Simulation summary

Q: What does r²SCAN+rVV10 give for NbV₇Te₈ in No. 164?
A: The volume of the unit cell (Z = 1) is 363.7 Å³.

Q: What does PET-OMAD-S (machine-learned potential) give for Bi4S5Te in C2/m?
A: The volume of the unit cell is 602.5 Å³ and the number of atoms in the cell is 20.

Q: What does PBEsol give for AgCuGeSe₃ in No. 9?
A: The volume of the unit cell (Z = 4) is 550.2 Å³.

Q: What does r2SCAN give for Ga₅Al₃N₅As₃ in No. 6?
A: The volume of the unit cell is 246.4 Å³ and the number of formula units Z is 1.

Task: estimate the r2SCAN result for CrOsO₄ in No. 30.
Answer: volume of the unit cell (12 atoms) 122.5 Å³ and volume per atom 10.21 Å³

Q: What does LDA give for vanadium dioxide in No. 42 (remark: doubtful: the cell isn't fully relaxed)?
A: The volume of the unit cell (12 atoms) is 118.0 Å³.

Q: What does MACE-MPA-0 (machine-learned potential) give for Ni₄Ag₄Ge in No. 139?
A: The volume of the unit cell (18 atoms) is 262.1 Å³ and the volume per atom is 14.56 Å³.

Q: What does PBEsol give for cubic lead hafnate in No. 221?
A: The volume of the unit cell is 69.38 Å³ and the number of atoms in the cell is 5.

Task: estimate the r2SCAN result for Ca₂H₂Te in No. 139.
Answer: volume of the unit cell 189.5 Å³ and number of atoms in the cell 10

Q: What does r2SCAN give for MgGd₃O in No. 166?
A: The volume of the unit cell (hexagonal axes) is 349.2 Å³, the number of atoms in the cell is 15 and the volume per atom is 23.28 Å³.

Task: estimate the r²SCAN+rVV10 result for CuNi₃In₄ in No. 229.
Answer: volume of the unit cell (Z = 2) 243.3 Å³

Q: What does r²SCAN+rVV10 give for MgBeTe₂ in No. 92?
A: The volume of the unit cell is 455.8 Å³ and the number of formula units Z is 4.

Q: What does PBEsol give for V₄Cr₂N₃ in No. 5?
A: The volume of the unit cell (18 atoms) is 177.7 Å³ and the volume per atom is 9.874 Å³.

Task: estimate the SevenNet-0 (machine-learned potential) result for YLuV₂O₈ in No. 82.
Answer: volume of the unit cell 285.8 Å³ and number of formula units Z 2

Q: What does rev-vdW-DF2 give for cubic Laves phase LuIr₂?
A: The volume of the unit cell is 417.6 Å³ and the number of formula units Z is 8.

Task: estimate the AM05 result for gallium arsenide.
Answer: volume of the unit cell (8 atoms) 182.1 Å³